Calculated properties

AgIn₄Se₈Sn (space group R3m); r2SCAN+rVV10; formation energy -0.56 eV/atom
Ba₂Co₄O₁₁Tb₂ (space group P2); r2SCAN+U; electrons per atom (filled shells, Ba 5p) 5.9; band centre from the Fermi level (filled shells, Ba 5p) -11.33 eV; electrons per atom (filled shells, Tb 5d) 1.2; band centre from the Fermi level (filled shells, Tb 5d) -3.55 eV; electrons per atom (filled shells, Co 3d) 7.0; band centre from the Fermi level (filled shells, Co 3d) -3.90 eV
Nb₃Sc₂Si₄ (space group Pnma); r2SCAN; mean Bader charge (Sc) 1.53 e; mean Bader charge (Nb) 0.76 e; mean Bader charge (Si) -1.33 e
CaAc3Mn4O12 (space group Amm2); HSE06; calculated gap of one spin 4.76 eV
BaBi₂Cu (space group P4/nmm); r2SCAN+rVV10; quadrupole coupling size (Cu) 1.97 MHz; highest NQR line (Cu) 0.985 MHz
AcCmN2 (space group R-3m); HSE06; calculated gap of one spin 1.26 eV
Cr₂O₈PaSb (space group I4̄m2); r2SCAN+U; magnetisation 0.29 T
FePV (space group P2₁/m); r2SCAN; states at the Fermi level 0.31 per eV per atom
Cr3Si-type PtTi₃, (111) in-plane biaxial strain of -2%; HSE06; lowest optical phonon at the zone centre (negative if imaginary) 116.8 cm⁻¹
Be₃Ni₂Zr(131) surface (space group Cmmm), spin polarisation off; r2SCAN; work function 4.28 eV
R3̄c TeO₃(011̄2)/P3₂21 SiO₂(101̄0) heterostructure; r2SCAN+rVV10 with HSE06 band edges; valence offset (film less substrate) 0.122 eV; conduction offset (film less substrate) -4.60 eV
Cu₂GeSeTe₂ (space group Cmc2₁); PET-OMat-S (machine-learned potential); formation energy -0.13 eV/atom
MgZn₈ (space group I4/mmm); HSE06; volume 15.8 Å³/atom
Br₅Ca₂Cs (space group Immm); r2SCAN+rVV10; mean Bader charge (Cs) 0.85 e; mean Bader charge (Ca) 1.58 e; mean Bader charge (Br) -0.80 e
Cs₂NbSSe₂ (space group C2/m); r2SCAN+rVV10; energy above hull 34 meV/atom; cohesive energy 4.18 eV/atom; density 4.05 g/cm³
Ba3Ca2Si2N6 (space group C2/c), Ba on Ca's site; r2SCAN with HSE06 band edges; transition level above valence band (+1/0) 0.11 eV; transition level below conduction band (+1/0) 2.52 eV; transition level above valence band (0/-1) 2.55 eV